1. orthorhombic Yb2FeC4 [Ibam, orthorhombic]: DFT-r2SCAN (remark: metallic, and in good metals electrons carry most of the heat) bulk over shear modulus 1.85, longitudinal sound speed 4.66 km/s, transverse sound speed 2.61 km/s, mean sound speed 2.91 km/s, Debye temperature 369 K, minimum lattice thermal conductivity 1.0 W/(m K)